Task: estimate the r2SCAN+U result for CoCs2SiO4 in Cmc2_1 (calculated at 300 K).
Answer: size of cubic forces relative to harmonic forces in per cent for classical thermal motion 17, percent 4-phonon contribution to τ⁻¹ of heat-carrying phonons 14 and coherence contribution to lattice thermal conductivity in percent 13

Task: estimate the DFT (r2SCAN) result for BaRhSbO6 in P312 (at 600 K).
Answer: size of cubic forces relative to harmonic forces in per cent for classical thermal motion 22, percent 4-phonon contribution to τ⁻¹ of heat-carrying phonons 12 and coherence contribution to lattice thermal conductivity in percent 13

Task: estimate the DFT (r2SCAN) result for Sr2YMnS5 in Cmc21 (at 600 K).
Answer: size of cubic forces relative to harmonic forces in per cent for classical thermal motion 29, percent 4-phonon contribution to τ⁻¹ of heat-carrying phonons 18 and coherence contribution to lattice thermal conductivity in percent 32

Q: What does DFT (r2SCAN) give for karrooite (Ti2MgO5) (calculated at 300 K)?
A: The size of cubic forces relative to harmonic forces in per cent for classical thermal motion is 14, the percent 4-phonon contribution to τ⁻¹ of heat-carrying phonons is 8 and the coherence contribution to lattice thermal conductivity in percent is 7.

Task: estimate the r2SCAN+rVV10 result for ZnCd2Te3 in Cc (calculated at 300 K).
Answer: size of cubic forces relative to harmonic forces in per cent for classical thermal motion 23, percent 4-phonon contribution to τ⁻¹ of heat-carrying phonons 22 and coherence contribution to lattice thermal conductivity in percent 3

Q: What does DFT (r2SCAN) give for GaN in P4_2/mnm (calculated at 300 K)?
A: The size of cubic forces relative to harmonic forces in per cent for classical thermal motion is 14, the percent 4-phonon contribution to τ⁻¹ of heat-carrying phonons is 5 and the coherence contribution to lattice thermal conductivity in percent is 0.00.

Task: estimate the r2SCAN+rVV10 result for AlGa2Te3 in C2/m (calculated at 300 K).
Answer: size of cubic forces relative to harmonic forces in per cent for classical thermal motion 18, percent 4-phonon contribution to τ⁻¹ of heat-carrying phonons 8 and coherence contribution to lattice thermal conductivity in percent 1

Task: estimate the DFT (r2SCAN) result for Ti4GeSi7 in P-1 (at 600 K).
Answer: size of cubic forces relative to harmonic forces in per cent for classical thermal motion 20, percent 4-phonon contribution to τ⁻¹ of heat-carrying phonons 10 and coherence contribution to lattice thermal conductivity in percent 12

Task: estimate the DFT (r2SCAN) result for stillwellite-type PrGeBO5 in P31 (at 300 K).
Answer: size of cubic forces relative to harmonic forces in per cent for classical thermal motion 13, percent 4-phonon contribution to τ⁻¹ of heat-carrying phonons 9 and coherence contribution to lattice thermal conductivity in percent 13

Task: estimate the DFT (r2SCAN) result for BiCdO3 in R3 (at 300 K).
Answer: size of cubic forces relative to harmonic forces in per cent for classical thermal motion 18, percent 4-phonon contribution to τ⁻¹ of heat-carrying phonons 7 and coherence contribution to lattice thermal conductivity in percent 13

Q: What does r2SCAN+U give for MnAs2O4 in P4_2/mbc (calculated at 600 K)?
A: The size of cubic forces relative to harmonic forces in per cent for classical thermal motion is 23, the percent 4-phonon contribution to τ⁻¹ of heat-carrying phonons is 28 and the coherence contribution to lattice thermal conductivity in percent is 27.

Q: What does r2SCAN+U give for Ba4CeMn3O12 in R-3m (at 300 K)?
A: The size of cubic forces relative to harmonic forces in per cent for classical thermal motion is 15, the percent 4-phonon contribution to τ⁻¹ of heat-carrying phonons is 11 and the coherence contribution to lattice thermal conductivity in percent is 12.